Simulation summary

According to r2SCAN, Rh₃Li₂Si₅ in Ibam, no. 72 has a bulk modulus B of 133 GPa.

According to r²SCAN+rVV10, In4SbSe3 in I4/mmm has a bulk modulus B of 61 GPa.

According to r2SCAN, NiRhPt2 in P4/mmm has a bulk modulus B of 243 GPa.

At the r2SCAN level, GaY₃Se₂ in Immm, no. 71 shows a bulk modulus B of 72 GPa.